tetragonal AlIn2P2As (space group No. 119) by r²SCAN → conduction-band effective mass 0.11 m_0
BaSrAl4 (space group F-43m) by WC → electronic DOS in a window of about ±0.2 eV centered on the Fermi energy 0.556 states/eV per atom
monoclinic SbTeSe4 (space group No. 10) by r2SCAN+rVV10 → average partial charge on antimony by Bader partitioning 1.07 e, average partial charge on tellurium by Bader partitioning 0.88 e, average partial charge on selenium by Bader partitioning -0.49 e
orthorhombic Pd5SrGe2 (space group No. 71), external pressure of 12 GPa by PBEsol → V/N 16.1 Å3/atom